Calculated properties

[r2SCAN] hexagonal Na3OI in #194: total magnetic moment per formula unit = 0.00 μB
[optB86b-vdW] Sc2SiI2 in R-3m: magnetic moment = 0.00 μB/formula unit
[r2SCAN+rVV10] HCl in P63/mcm: magnetic moment per formula unit = 0.00 μB
[PBEsol] MgMnO2 in C2/m: magnetic moment = 0.00 μB/formula unit
[LDA+U] TmTlTe2 in R-3m (remark: not the ground state): magnetic moment = 1.33 μB per formula unit
[r2SCAN] low-cristobalite GaPO4: net magnetic moment per formula unit = 0.00 μB
[r2SCAN+D3(BJ)] trigonal VMoSe3Te in #156: magnetic moment = 1.01 μB/formula unit
[r2SCAN] cubic ZnMnCr4S8 in #216: magnetic moment = 7.0 μB/formula unit
[r2SCAN] NaCuMgTe2 in P3m1: magnetic moment = 0.00 μB per formula unit
[r2SCAN+rVV10] Rb2TiSb2S6 in R-3: total magnetic moment = 0.00 μB per formula unit
[r2SCAN] Ti7Se12 in P-1: net magnetic moment per formula unit = 0.00 μB
[r2SCAN] hexagonal Ba3B2 in #193 (remark: the magnetic order is undecided): magnetic moment per formula unit = 1.2 μB
[HSE06] monoclinic Cu2TiO3 in #12: net magnetic moment per formula unit = 0.00 μB
[r2SCAN] monoclinic ZnAlO(PO4) in #12: total spin moment per formula unit = 0.00 μB
[r2SCAN] tetragonal Y2Sc2Sn2O in #139: total spin moment = 1.59 μB/formula unit
[r2SCAN+SOC] KNp2Te6 in Immm (remark: doubtful: the k-mesh, or the interpolation on it, may be too coarse; another spin order may be lower): total magnetic moment per formula unit = 6.10 μB
[r2SCAN] rhombohedral Rh3PtZn3Ge in #160: magnetic moment per formula unit = 0.00 μB
[r2SCAN] orthorhombic LuCrB4 in #65: total magnetic moment = 0.00 μB/formula unit
[r2SCAN+D4] LuAgTeSe in P212121: magnetic moment = 0.00 μB/formula unit
[r2SCAN] trigonal Ce3(PO4)4 in #154: total spin moment per formula unit = 0.00 μB
[PBE0] hexagonal SrBrF3 in #187: net moment per formula unit = 0.00 μB
[PBEsol] trigonal VCrSe2 in #164 (remark: not the ground state): net moment = 4.97 μB per formula unit
[r2SCAN] monoclinic Sr3Nb4O8Te in #11: net moment per formula unit = 0.00 μB
[r2SCAN+rVV10] MgMoTeO6 in P21212: total magnetic moment per formula unit = 0.00 μB